DFT results

CaF2-type NiSi₂ by PBEsol => wavenumber of the lowest-lying optical phonon at the Brillouin zone centre (negative if imaginary) 310.3 cm-1, electron-phonon interaction constant lambda 0.270, mean free path l_e of conduction electrons at room temperature 13.37 nm
rock salt BaPo by HSE06 => calculated electronic band gap 2.11 eV